At the r2SCAN+rVV10 with HSE06 band edges level, Im-3m Ta(110) on P63/mmc BaAgP(11-20), fit 2 (remark: this method failed a lab check: a barrier's change between two metals on one substrate) shows an electron barrier of 0.0963 eV and a hole barrier of 0.639 eV.
According to r2SCAN+rVV10, Cu3SbTe4 (Pmn21) has a plasma frequency of 1.86 eV, a rms Fermi velocity of 3.06 ×10⁵ m/s, a resistivity times mean free path of 45.4 ×10⁻¹⁶ Ω m², a lowest plasma frequency of 1.46 eV, a highest plasma frequency of 2.16 eV and a resistivity times mean free path along best axis of 33.6 ×10⁻¹⁶ Ω m².